r²SCAN+rVV10 run on Na3Sc3TiTe8 [R-3m, rhombohedral] finished: energy above hull = 34 meV/atom, cohesive energy = 3.99 eV/atom, density = 4.78 g/cm³, formation energy with spin-orbit coupling = -1.252 eV/atom
DFT-r2SCAN run on Li4TcH6 [C2/c, monoclinic] finished: energy above hull = 47 meV/atom, cohesive energy = 2.75 eV/atom, density = 2.25 g/cm³
r²SCAN+rVV10 run on ordered Ba0.5Ca0.5Te [Pmmn, orthorhombic] finished: energy above hull = 39 meV/atom, cohesive energy = 4.34 eV/atom, density = 4.78 g/cm³, formation energy with spin-orbit coupling = -1.974 eV/atom
DFT-r2SCAN run on PaPu4S5 [P-1, triclinic] finished: energy above hull = 0.0 meV/atom, cohesive energy = 5.51 eV/atom, density = 10.37 g/cm³, formation energy with spin-orbit coupling = -2.064 eV/atom
DFT-r2SCAN run on Rb3Ca2Cl2F5 [I4/mmm, tetragonal] finished: energy above hull = 34 meV/atom, cohesive energy = 4.44 eV/atom, density = 3.23 g/cm³
r²SCAN+rVV10 run on RaTe3 [P-421m, tetragonal] finished: energy above hull = 0.0 meV/atom, cohesive energy = 3.35 eV/atom, density = 6.86 g/cm³, formation energy with spin-orbit coupling = -1.045 eV/atom
DFT-r2SCAN run on Tm4N2S3 [C2/m, monoclinic] (remark: 4f levels left out) finished: energy above hull = 0.0 meV/atom, density = 7.35 g/cm³
r²SCAN+rVV10 run on GeOCl2 [Pnna, orthorhombic] finished: energy above hull = 79 meV/atom, cohesive energy = 3.74 eV/atom, density = 2.63 g/cm³
r²SCAN+rVV10 run on OsOF4 [P212121] finished: energy above hull = 60 meV/atom, cohesive energy = 4.22 eV/atom, density = 5.89 g/cm³, formation energy with spin-orbit coupling = -1.735 eV/atom
r²SCAN+U+rVV10 run on CaMnInCl5 [C2/c, monoclinic] finished: energy above hull = 63 meV/atom, density = 2.77 g/cm³
r²SCAN+rVV10 run on C10H14N2NiO6 [P21] finished: energy above hull = 136 meV/atom, cohesive energy = 4.78 eV/atom, density = 1.66 g/cm³
r²SCAN+U run on Li2UF6 [P-31m] finished: energy above hull = 21 meV/atom, density = 5.60 g/cm³